* Ge1 Si1 Ti1 (space group F222, orthorhombic): PET-MAD-S 1.6 (machine-learned potential) volume of the unit cell (Z = 8) 356.0 Å³
* Co1 Fe1 Si1 V1 (space group F-43m, cubic): r2SCAN meta-GGA volume of the unit cell 179.3 Å³, number of atoms in the cell 16
* AcScPuO6 (space group P-31c): r2SCAN+U volume of the unit cell (Z = 2) 281.9 Å³
* As1 Cu4 P3 Zn4 (space group P-43m, cubic): DFT-LDA volume of the unit cell 173.8 Å³, number of formula units Z 1
* B12 Mg1 Si2 (space group Pbam, orthorhombic): r2SCAN meta-GGA volume of the unit cell (Z = 4) 564.6 Å³, volume per atom 9.410 Å³
* Br1 N1 Sr2 (space group R-3m, rhombohedral): PBE+D3(BJ) volume of the unit cell (hexagonal axes) 291.0 Å³, number of formula units Z 3
* Al1 Ga1 In2 N4 (space group Imm2, orthorhombic): r2SCAN meta-GGA volume of the unit cell 213.7 Å³, number of atoms in the cell 16
* CsAuBr3 perovskite (space group I4/mmm, tetragonal): PBE0 volume of the unit cell 742.6 Å³, number of atoms in the cell 20
* In3GaAs4 (space group Amm2): r2SCAN meta-GGA volume of the unit cell (16 atoms) 432.4 Å³, volume per atom 27.03 Å³
* Ga1 Pt2 Si1 Y1 (space group P4/nmm, tetragonal): r2SCAN meta-GGA volume of the unit cell 176.9 Å³, number of atoms in the cell 10
* Co10 Cu1 Pd1 (space group P-6m2, hexagonal): DFT (PBEsol) volume of the unit cell (Z = 1) 130.7 Å³, volume per atom 10.89 Å³
* Al1 C2 Nb6 Sn1 (space group Fm-3m, cubic): r2SCAN meta-GGA volume of the unit cell 644.7 Å³, number of formula units Z 4, volume per atom 16.12 Å³
* Mg2Ge2P3Sb (space group C2): SevenNet-l3i5 (machine-learned potential) volume of the unit cell (16 atoms) 395.6 Å³
* In3 Ti7 (space group C2/m, monoclinic): r2SCAN meta-GGA volume of the unit cell (20 atoms) 370.4 Å³, volume per atom 18.52 Å³
* Cs3 F6 P1 Te1 (space group P4/mbm, tetragonal): r2SCAN+rVV10 volume of the unit cell (Z = 2) 640.9 Å³
* V2O5 (space group C2/m): r2SCAN+D4 volume of the unit cell (Z = 12) 1133 Å³
* C2 N1 Zr8 (space group C2/m, monoclinic): r2SCAN meta-GGA volume of the unit cell (22 atoms) 401.7 Å³
* AgHg2InSeS3 (space group Cm): PET-MAD-S 1.6 (machine-learned potential) volume of the unit cell (16 atoms) 416.9 Å³
* B4 C2 Co3 Rh1 Y2 (space group C222, orthorhombic): r2SCAN meta-GGA volume of the unit cell 264.3 Å³, number of formula units Z 2, volume per atom 11.01 Å³
* Cr1 Fe1 Ga1 Ti1 (space group F-43m, cubic): r2SCAN meta-GGA volume of the unit cell 211.0 Å³, number of formula units Z 4, volume per atom 13.19 Å³
* K2CrO4 (space group Pnma): r2SCAN+rVV10 volume of the unit cell (28 atoms) 448.3 Å³
* HfIrCuIn (space group F-43m): r2SCAN meta-GGA volume of the unit cell (16 atoms) 266.8 Å³
* GeNbSe (space group P4/nmm): r2SCAN+rVV10 volume of the unit cell (Z = 2) 115.4 Å³
* RbVO2 (space group R-3m): r2SCAN meta-GGA volume of the unit cell (hexagonal axes, Z = 3) 160.0 Å³, volume per atom 13.33 Å³